First-principles data

When Zn2GeS4 (space group I-42m) is calculated with TASK, the computed min. direct gap minus E_g (TASK mGGA) is 0.20 eV.
When ScAl3C3 (space group P63/mmc) is calculated with TASK, the computed min. direct gap minus E_g (TASK mGGA) is 1.47 eV.